Computed values

According to PBEsol+D3(BJ), zinc-blende GaN (F-43m) has a unit-cell volume (Z = 4) of 93.44 Å³. According to r2SCAN, hexagonal CoS (P6_3/m) has a unit-cell volume of 223.3 Å³, a number of formula units Z of 6 and a volume per atom of 18.61 Å³. According to r2SCAN+rVV10, hexagonal CuY6Sb2 (P-62m) has a unit-cell volume of 244.6 Å³ and a number of formula units Z of 1. According to PET-MAD-S 1.6 (machine-learned potential), Tl2PtF6 (Fm-3m) has a unit-cell volume of 638.4 Å³ and a number of formula units Z of 4. At the optB86b-vdW level, diamond-cubic Ge (Fd-3m) shows a unit-cell volume (8 atoms) of 186.5 Å³. At the GAM level, orthorhombic Ag2KCl3 (Immm) shows a unit-cell volume (12 atoms) of 334.7 Å³ and a volume per atom of 27.89 Å³. At the r2SCAN level, tetragonal NiBaSi3 (I4mm) shows a unit-cell volume (Z = 2) of 185.0 Å³ and a volume per atom of 18.50 Å³. According to MACE-MPA-0+D3(BJ) (machine-learned potential), trigonal LaAsIn2O6 (P-3m1) has a unit-cell volume of 147.2 Å³ and a number of atoms in the cell of 10.